First-principles data

SnO2 [P-3m1] by r2SCAN+rVV10 -> ΔH_f -1.71 eV per atom; vs measured: SnO2 (tetragonal, P42/mnm): formation enthalpy = -580.7 kJ/mol (298 K)
K2GdIrO6 [Fm-3m] by r2SCAN meta-GGA -> Ir 5d orbital occupancy per atom 5.8, centroid of the occupied Ir 5d PDOS (E_F = 0) -5.81 eV, O 2p orbital occupancy per atom 4.8, centroid of the occupied O 2p PDOS (E_F = 0) -2.65 eV
C4H10O6Zn [C2/c] by r2SCAN+rVV10 -> electron effective mass in a direction tilted 6 degrees from the perpendicular to the ab plane 0.97 m_e, effective mass of electrons at an angle of 6° to the crystallographic a axis 1.5 m_e, effective electron mass in the b direction 5.2 m_e
ZnCdMg2S4 [I-42m] by PBEsol+D3(BJ)+U -> hole effective mass m_h* harmonically averaged over directions 0.495 m_e
glassy SiBON (26.7 at.% Si, 14.4 at.% B, 27.1 at.% O and 31.8 at.% N) by r2SCAN with HSE06's shift (remark: a learned potential made the glass) -> computed optical band gap E_g from the Tauc plot 4.72 eV, n(633 nm) 1.748
TiPd2O6 [P-31m] by MACE-MPA-0+D3(BJ) (machine-learned potential) -> ΔH_f -1.32 eV per atom
Cd3ZnTe4 [P-43m] by GW (G0W0@r2SCAN) -> computed electronic band gap 1.89 eV
Gd3RbF10 [P63mc], temperature: 300 K by r2SCAN meta-GGA -> frequency at 50% cumulative lattice thermal conductivity for 100 nm grains 41 cm-1, frequency at 90% cumulative lattice thermal conductivity for 100 nm grains 102 cm-1
U3PuN4 [Cmmm] by r2SCAN meta-GGA -> D(E_F) with spin-orbit interaction 0.80 per eV per atom
Ca2SBr2 [R-3m] by r2SCAN+rVV10 -> ρ 3.22 g/cm3, energy relative to competing phases 9 meV per atom, cohesive energy E_c 4.46 eV per atom
PdRhLaSb2 [P4/nmm] by r2SCAN meta-GGA -> average atomic basin volume of lanthanum from Bader analysis 22.9 Å³, average atomic basin volume of rhodium from Bader analysis 21.1 Å³, average atomic basin volume of palladium from Bader analysis 20.9 Å³, average atomic basin volume of antimony from Bader analysis 23.3 Å³
TiFeNi2 [P4/mmm] by r2SCAN + SOC -> magnetization due to electron spin 0.46 T